According to r2SCAN, HZO (HfZrO$_{4}$) (#119) has a calculated energy band gap of 4.5 eV.

According to HSE06, CoAsTe (#14) has a calculated energy band gap of 0.1 eV.

According to HSE06, Na$_{2}$CaHfO$_{4}$ (#10) has a calculated energy band gap of 5.3 eV.

At the GW (G0W0@r²SCAN) level, ZnGaPS (#160) shows a calculated energy band gap of 3.0 eV.

At the HSE06 level, Na$_{2}$Tl$_{2}$MnO$_{6}$ (#12) shows a calculated energy band gap of 2.5 eV.

At the HSE06 level, Ru$_{2}$PtAl$_{3}$ (#123) (under 20 GPa pressure) shows a calculated energy band gap of 0.0 eV.

According to HSE06, AgGaSi$_{2}$As$_{4}$ (#82) has a calculated energy band gap of 0.9 eV.

At the r2SCAN level, C$_{14}$H$_{14}$B$_{2}$N$_{2}$O$_{12}$Pt (#2) (under 1.5 GPa pressure) shows a calculated energy band gap of 1.7 eV.

According to HSE06, Ca$_{2}$(BO$_{3}$)F (#62) has a calculated energy band gap of 6.1 eV.

As measured, Si (Fd-3m) has a band gap of 1.12 eV (adamantine, 300 K). According to PBE0, diamond cubic silicon (using the r²SCAN-relaxed structure) has a calculated energy band gap of 1.8 eV.

According to r2SCAN, Ba$_{2}$SnTe$_{3}$ (#15) (+1.5% biaxial strain parallel to (001)) has a calculated energy band gap of 2.0 eV.

At the HSE06 level, AlCrMoO$_{6}$ (#102) shows a calculated energy band gap of 2.3 eV.

According to GW (G0W0@PBE), Mg$_{2}$Zn$_{2}$S$_{3}$O (#8) has a calculated energy band gap of 2.8 eV.

At the HSE06 level, Pb$_{2}$GdTaO$_{6}$ (#12) shows a calculated energy band gap of 3.0 eV.

According to HSE06, CsPm3F10 (Fm-3m) (remark: 4f levels left out) has a calculated energy band gap of 9.1 eV.

At the HSE06 level, Li3VCl6 (C2) shows a calculated energy band gap of 2.9 eV.

According to LDA, Y2ScTiO6 (R-3) has a calculated energy band gap of 0.0 eV.

At the HSE06 level, Na$_{3}$Cr(BO$_{3}$)(PO$_{4}$) (#11) shows a calculated energy band gap of 5.2 eV.

According to revM11, Ga$_{3}$B$_{3}$P$_{2}$Sb$_{4}$ (#8) has a calculated energy band gap of 4.8 eV.

According to HSE06+D3, LaClAt$_{2}$ (#160) (+2% biaxial strain parallel to (0001)) has a calculated energy band gap of 2.8 eV.

At the r2SCAN level, ScPdNi$_{4}$ (#216) (uniaxial strain ∥ [110]: -3%) shows a calculated energy band gap of 0.0 eV.

At the HSE06 level, Dy(NO$_{3}$)$_{3}$ (#14) (remark: 4f levels left out) shows a calculated energy band gap of 5.3 eV.

At the r²SCAN+U level, Fr2NpBr6 (Fm-3m) shows a calculated energy band gap of 2.2 eV.

At the PBEsol level, RbLiCdO$_{2}$ (#156) shows a calculated energy band gap of 1.3 eV.

At the HSE06 level, K$_{2}$CuNbSe$_{4}$ (#70) shows a calculated energy band gap of 2.5 eV.

At the HSE06 level, HfPtGe (#62) shows a calculated energy band gap of 0.0 eV.

According to vdW-DF-cx, ScTiCu2 (P4/mmm) has a calculated energy band gap of 0.0 eV.

According to HSE06, In$_{6}$TeS$_{12}$ (#148) (remark: doubtful: it relaxed to a cell whose proportions differ from the given one's by over 8%) has a calculated energy band gap of 0.6 eV.

At the HSE06 level, Pb2HfTiSe6 (P-1) shows a calculated energy band gap of 0.6 eV.

At the HSE06 level, CsLu$_{2}$CuSe$_{4}$ (#63) shows a calculated energy band gap of 1.9 eV.

According to r²SCAN+U, Au$_{3}$Cr$_{11}$O$_{18}$ (#2) has a calculated energy band gap of 0.7 eV.

According to HSE06, Na2Nb2SeS3 (P3m1) has a calculated energy band gap of 1.1 eV.